{"formula": "hexagonal OZr", "sg": "P6̄2m, hexagonal", "xc": "DFT (r2SCAN)", "energy above hull [meV/atom]": 0.0, "cohesive energy [eV/atom]": 7.17, "states at Fermi level [per eV per atom]": 0.02, "unenhanced Sommerfeld coefficient [mJ/(mol K²)]": 0.12, "density [g/cm³]": 6.92}
{"formula": "As₂La₃Se", "sg": "Immm, orthorhombic", "xc": "r²SCAN+rVV10", "energy above hull [meV/atom]": 0.0, "cohesive energy [eV/atom]": 5.62, "states at Fermi level [per eV per atom]": 0.31, "unenhanced Sommerfeld coefficient [mJ/(mol K²)]": 4.32, "density [g/cm³]": 6.17}
{"formula": "L12 Pd₃Ti", "sg": "Pm3̄m, cubic", "xc": "PBEsol+DMFT", "electronic heat capacity coefficient γ [mJ/(mol K²)]": 3.964}
{"formula": "Ca₂Ni₃PtSn₄", "sg": "P4̄m2, tetragonal", "xc": "DFT (r2SCAN)", "energy above hull [meV/atom]": 69, "cohesive energy [eV/atom]": 4.17, "states at Fermi level [per eV per atom]": 0.49, "unenhanced Sommerfeld coefficient [mJ/(mol K²)]": 11.5, "density [g/cm³]": 7.59, "formation energy with spin-orbit coupling [eV/atom]": -0.481}
{"formula": "AgMgPtY", "sg": "F4̄3m, cubic", "xc": "DFT (r2SCAN)", "energy above hull [meV/atom]": 82, "cohesive energy [eV/atom]": 4.29, "states at Fermi level [per eV per atom]": 0.60, "unenhanced Sommerfeld coefficient [mJ/(mol K²)]": 5.68, "density [g/cm³]": 8.76, "formation energy with spin-orbit coupling [eV/atom]": -0.684}
{"formula": "Li₇Ni", "sg": "Fm3̄m, cubic", "xc": "PBEsol+DMFT", "electronic heat capacity coefficient γ [mJ/(mol K²)]": 9.800}
{"formula": "CaSn2Bi", "sg": "P4/mmm", "xc": "r²SCAN+rVV10", "energy above hull [meV/atom]": 74, "cohesive energy [eV/atom]": 3.32, "states at Fermi level [per eV per atom]": 0.57, "unenhanced Sommerfeld coefficient [mJ/(mol K²)]": 5.32, "density [g/cm³]": 7.29, "formation energy with spin-orbit coupling [eV/atom]": -0.392}
{"formula": "MnO₈V₃", "sg": "Cm, monoclinic", "xc": "r²SCAN+U", "isochoric heat capacity (50 K) [J/(mol K)]": 23, "isochoric heat capacity (100 K) [J/(mol K)]": 80, "isochoric heat capacity (200 K) [J/(mol K)]": 174, "isochoric heat capacity (298 K) [J/(mol K)]": 223, "isochoric heat capacity (600 K) [J/(mol K)]": 275, "isochoric heat capacity (1000 K) [J/(mol K)]": 290}